compound, symmetry, method, "κ_lat along the highest-conductivity axis (T = 300 K, r²SCAN) [W/mK]"
rhombohedral Zn3ScGaO6, "R3m, rhombohedral", r2SCAN, 23.81